First-principles data

| compound | symmetry | method | electron density of states mass [m_e] | effective density of conduction states at 300 K [per cm³] | distance to the next conduction band [eV] | hole mass [m_e] | hole density of states mass [m_e] | effective density of valence states at 300 K [per cm³] |
|---|---|---|---|---|---|---|---|---|
| Sr5PoSe4 | I4/m, tetragonal | r2SCAN+rVV10 | 0.85 | 2e+19 | 0.53 | 0.83 | 1.6 | 4.9e+19 |